DFT results

| crystal | method | remark | result |
|---|---|---|---|
| amorphous Sb22S78 | r2SCAN+rVV10 | a learned potential made the glass; this method failed its lab check; its conductivities tend to be low | Allen-Feldman thermal conductivity (600 K) 0.173 W/(m K) |
| amorphous Ge34As30Te22Se14 | r2SCAN+rVV10 | a learned potential made the glass; this method failed its lab check; its conductivities tend to be low | Allen-Feldman thermal conductivity (600 K) 0.168 W/(m K) |
| amorphous Ge31Si13In12Se44 | r2SCAN+rVV10 | a learned potential made the glass; this method failed its lab check; its conductivities tend to be low | Allen-Feldman thermal conductivity (600 K) 0.209 W/(m K) |
| non-crystalline Ge31Sb33Te36 (at.%) | r2SCAN+rVV10 | a learned potential made the glass; this method failed its lab check; its conductivities tend to be low | Allen-Feldman thermal conductivity (600 K) 0.164 W/(m K) |
| non-crystalline (SiO2)0.87(Al2O3)0.085(Na2O)0.045 | r2SCAN+rVV10 | a learned potential made the glass; the cells have voids; this method failed its lab check; its conductivities tend to be low | Allen-Feldman thermal conductivity (100 K) 0.430 W/(m K); Allen-Feldman thermal conductivity (150 K) 0.599 W/(m K); Allen-Feldman thermal conductivity (200 K) 0.718 W/(m K); Allen-Feldman thermal conductivity (250 K) 0.805 W/(m K); Allen-Feldman thermal conductivity (400 K) 0.963 W/(m K); Allen-Feldman thermal conductivity (500 K) 1.02 W/(m K) |
| non-crystalline (SnO2)0.57(ZnO)0.27(MgO)0.16 | r2SCAN+rVV10 | a learned potential made the glass; this method failed its lab check; its conductivities tend to be low | Allen-Feldman thermal conductivity (100 K) 0.433 W/(m K); Allen-Feldman thermal conductivity (150 K) 0.582 W/(m K); Allen-Feldman thermal conductivity (200 K) 0.686 W/(m K); Allen-Feldman thermal conductivity (250 K) 0.759 W/(m K); Allen-Feldman thermal conductivity (400 K) 0.873 W/(m K); Allen-Feldman thermal conductivity (500 K) 0.907 W/(m K) |
| non-crystalline (In2O3)0.477(SiO2)0.328(Ga2O3)0.086(WO3)0.109 | r2SCAN+rVV10 | a learned potential made the glass; this method failed its lab check; its conductivities tend to be low | Allen-Feldman thermal conductivity (600 K) 0.769 W/(m K) |
| amorphous In40Sn23Zn23W14 oxide | r2SCAN+rVV10 | a learned potential made the glass; this method failed its lab check; its conductivities tend to be low | Allen-Feldman thermal conductivity (100 K) 0.396 W/(m K); Allen-Feldman thermal conductivity (150 K) 0.514 W/(m K); Allen-Feldman thermal conductivity (200 K) 0.595 W/(m K); Allen-Feldman thermal conductivity (250 K) 0.651 W/(m K); Allen-Feldman thermal conductivity (400 K) 0.739 W/(m K); Allen-Feldman thermal conductivity (500 K) 0.765 W/(m K) |
| non-crystalline Si0.51Al0.49O1.048N0.471 | r2SCAN+rVV10 | a learned potential made the glass; this method failed its lab check; its conductivities tend to be low | Allen-Feldman thermal conductivity (600 K) 1.53 W/(m K) |
| non-crystalline (Ta2O5)0.201(TiO2)0.351(ZrO2)0.351(Y2O3)0.097 | r2SCAN+rVV10 | a learned potential made the glass; this method failed its lab check; its conductivities tend to be low | Allen-Feldman thermal conductivity (100 K) 0.413 W/(m K); Allen-Feldman thermal conductivity (150 K) 0.588 W/(m K); Allen-Feldman thermal conductivity (200 K) 0.717 W/(m K); Allen-Feldman thermal conductivity (250 K) 0.810 W/(m K); Allen-Feldman thermal conductivity (400 K) 0.963 W/(m K); Allen-Feldman thermal conductivity (500 K) 1.01 W/(m K) |
| amorphous Si53Al47 oxynitride with 39% N | r2SCAN+rVV10 | a learned potential made the glass; this method failed its lab check; its conductivities tend to be low | Allen-Feldman thermal conductivity (100 K) 0.501 W/(m K); Allen-Feldman thermal conductivity (150 K) 0.785 W/(m K); Allen-Feldman thermal conductivity (200 K) 0.999 W/(m K); Allen-Feldman thermal conductivity (250 K) 1.16 W/(m K); Allen-Feldman thermal conductivity (400 K) 1.43 W/(m K); Allen-Feldman thermal conductivity (500 K) 1.53 W/(m K) |
| non-crystalline Ge5Te55Se40 (at.%) | r2SCAN+rVV10 | a learned potential made the glass; this method failed its lab check; its conductivities tend to be low | Allen-Feldman thermal conductivity (100 K) 0.125 W/(m K); Allen-Feldman thermal conductivity (150 K) 0.129 W/(m K); Allen-Feldman thermal conductivity (200 K) 0.131 W/(m K); Allen-Feldman thermal conductivity (250 K) 0.132 W/(m K); Allen-Feldman thermal conductivity (400 K) 0.132 W/(m K); Allen-Feldman thermal conductivity (500 K) 0.133 W/(m K) |
| amorphous Al34Sn32In20Ga14 oxide | r2SCAN+rVV10 | a learned potential made the glass; this method failed its lab check; its conductivities tend to be low | Allen-Feldman thermal conductivity (100 K) 0.408 W/(m K); Allen-Feldman thermal conductivity (150 K) 0.564 W/(m K); Allen-Feldman thermal conductivity (200 K) 0.677 W/(m K); Allen-Feldman thermal conductivity (250 K) 0.759 W/(m K); Allen-Feldman thermal conductivity (400 K) 0.893 W/(m K); Allen-Feldman thermal conductivity (500 K) 0.935 W/(m K) |
| amorphous Hf44Zr32Al16Ta8 oxide | r2SCAN+rVV10 | a learned potential made the glass; this method failed its lab check; its conductivities tend to be low | Allen-Feldman thermal conductivity (600 K) 1.04 W/(m K) |
| amorphous Ge44Se38Te18 | r2SCAN+rVV10 | a learned potential made the glass; this method failed its lab check; its conductivities tend to be low | Allen-Feldman thermal conductivity (600 K) 0.171 W/(m K) |
| non-crystalline (ZnO)0.77(SnO2)0.23 | r2SCAN+rVV10 | a learned potential made the glass; this method failed its lab check; its conductivities tend to be low | Allen-Feldman thermal conductivity (600 K) 0.881 W/(m K) |